Calculated properties

Crystal & Symmetry & Functional & Result \\
\hline
M'-type ErTaO$_{4}$ & - & DFT (r2SCAN) & cell volume (12 atoms) 143.5 Å³; volume per atom 11.96 Å³ \\
Ca$_{2}$TiRuO$_{6}$ & P4/mmm, tetragonal & DFT-LDA & unit cell volume (10 atoms) 110.2 Å³ \\